* amorphous Cu38Pt29Y21Zr12: r²SCAN (remark: a learned potential made the glass) mass density 10.246 g/cm3, formation energy per atom (E_form) -0.634 eV per atom
* Sc5SbS4 (Immm), (010) surface, ending in Sc5SbS4 over Sc5SbS4: r²SCAN change in distance of the outermost Sb atoms from the slab midplane on relaxation 0.38 Å
* tetragonal CoTa2 (#140), under biaxial strain of -3% in the (001) plane, other dimensions fixed: PET-OMAD-S (machine-learned potential) lowest ω_opt(Γ) (< 0 if imaginary) 113.1 cm⁻¹
* (001)-oriented orthorhombic ZnCu2Ir surface (#63): r²SCAN γ_surf 1.7 J/m^2
* (110)-oriented orthorhombic NiRh3 surface (#47), film 4.3 angstroms in thickness: HSE (remark: doubtful: it includes the strain energy of another functional's geometry) γ_surf 1.4 J/m^2
* orthorhombic TaHfCe2N5 (#36): r²SCAN total DOS at the Fermi energy calculated with SOC 0.28 per eV per atom
* monoclinic AgRh2La2 (#10), (001)-plane biaxial strain: +1.2%: r²SCAN distance from lanthanum to the furthest atom in its first coordination sphere 2.891 Å, perpendicular strain ε_⊥ along the (001) normal -0.973 %
* chalcopyrite CdSiSb2: derived from AMSET without the carriers' screening of phonons (r2SCAN's bands fitted to HSE06's, with spin-orbit coupling), and from the phonons' Boltzmann equation (r2SCAN+rVV10) dimensionless figure of merit at 600 K, optimized over hole concentration, with the phonon thermal conductivity scaled from 300 K 0.52
* monoclinic BiLiP2O7 (#4): r2SCAN shifted to the HSE06 gap + spin-orbit coupling long-wavelength refractive index 1.78, high-frequency dielectric constant ε_∞ 3.15, n(589 nm) 1.81, optical anisotropy Δn in the long-wavelength limit 0.051, optical birefringence at 589 nm 0.054, Abbe no. 32
* tetragonal IrRuPr2Si2 (#115): r²SCAN elastic shear modulus 55 GPa, elastic modulus 136 GPa
* (11-20)-oriented hexagonal NiRbBr3 surface (#194), film 10.9 angstroms in thickness: r²SCAN (remark: not the ground state) net magnetic moment μ 0.4 μ_B/atom
* Gd2TiO5 (Pnma), Gd and Ti on each other's sites, charge: 0: r²SCAN total energy change on exchanging the positions of two nearby atoms 2.97 eV